Computed values

PBEsol predicts that Ti2MoC2O [P6_3/mmc] has a mass per unit volume of 6.55 g/cm³, an energy relative to the most stable decomposition products of 116 meV/atom and a DOS(EF) of 0.52 per eV per atom.

PBEsol predicts that SrMoF6 (strontium molybdenum fluoride) [I4/m] has a bulk modulus B of 38 GPa.

G₀W₀@r2SCAN predicts that cotunnite-type lead bromide (at the r2SCAN+rVV10 geometry) has a theoretical direct gap Eg^dir of 4.80 eV. Measurements on PbBr2 (Pnma) find a band gap of 4.23 eV (from exciton spectrum).

r2SCAN + spin-orbit coupling predicts that the Co-Pd compound CoPd [P4/mmm] has a local orbital moment on Co for spin quantisation along the c axis of 0.093 μ_B and a m_orb(Co) for M ∥ a of 0.088 μ_B.

r2SCAN+rVV10 gives Tl2MnNp2Se6 (thallium manganese neptunium selenide) [C2/m] an electric field gradient Vzz at Tl of -6.90 ×10²¹ V/m², a Tl-site field-gradient asymmetry parameter of 0.23, an electric field gradient Vzz at Mn of -1.47 ×10²¹ V/m², a Mn-site field-gradient asymmetry parameter of 0.45, an abs(CQ) for Mn of 11.7 MHz and a position of the highest-frequency peak in the manganese NQR spectrum of 3.40 MHz.

r2SCAN+rVV10 with HSE06 band edges predicts that chlorine on the sulfur site in Ba2TiS4 (barium titanium sulfide) [P2_1/m] (site multiplicity 2, Wyckoff letter e, coordinates 0.63 0.25 0.95) (remark: further charges may be stable) has a ZPL energy for hole capture by the 0 charge state of 2.50 eV, a Franck–Condon shift for hole capture at charge 0 of 0.54 eV, a ⟨ħω⟩ (h⁺ capture, initial q = 0) of 33 meV, a Huang–Rhys factor S (lower bound, hole capture, q = 0) of 16.7, a classical barrier for nonradiative hole capture in charge state 0 of 1.75 eV and a PL band maximum ħω_max for radiative capture of a VBM hole in charge state 0 of 1.95 eV.

r²SCAN predicts that hcp lead has an average Bader volume of Pb of 30.9 Å3.

r2SCAN+D3(BJ)-ATM gives a neutral O vacancy in RbVOBr4 [C2] (28-atom cell) a total magnetic moment per cell of 2 μ_B.

r²SCAN predicts that Cs2RbZrOF5 [I4mm] has an electron density-of-states effective mass of 0.50 m₀, an effective density of states in the conduction band at room temperature of 8.9e+18 cm^-3, a splitting between the lowest and second-lowest conduction bands of 0.13 eV, an effective mass of a hole (m*h) of 3.4 m₀, a DOS effective mass m*_DOS (holes) of 18 m₀ and a hole effective density of states (Nv) at room temperature of 1.9e+21 cm^-3.

r2SCAN+rVV10 predicts that the La-Rh-Bi compound LaRhBi2 [C2/c] has a volume-normalized absorption cross section of a small nanosphere in water (400–700 nm) of 14 μm²/μm³ and a volume-normalized absorption cross section of a small nanosphere in water (700–1350 nm) of 5.5 μm²/μm³.

r²SCAN gives Ca4Ni2CuC5 (calcium nickel copper carbide) [C2/m] an abs(CQ) for Cu of 47.4 MHz and a position of the highest-frequency peak in the copper NQR spectrum of 27.4 MHz.

r2SCAN+rVV10 predicts that the Y-W-Bi compound Y6WBi2 [P-62m] has a Bi 6p orbital occupancy per atom of 3.9 and an occupied Bi 6p band center relative to the Fermi level of -2.92 eV.